First-principles data

| Compound | Theory | Unit cell volume (4 atoms) [Å³] | Volume per atom [Å³] |
|---|---|---|---|
| dhcp magnesium | revTPSS | 90.82 | 22.70 |